amorphous C37N28Si24H11 at 2.268 g/cm³ by r²SCAN+rVV10 (remark: a learned potential made the glass) -> tensile modulus 162.090 GPa, average coordination number 3.257, bond length averaged over all bonds 1.672 Å, formation energy per atom -0.223 eV/atom, hydrostatic pressure -3.469 GPa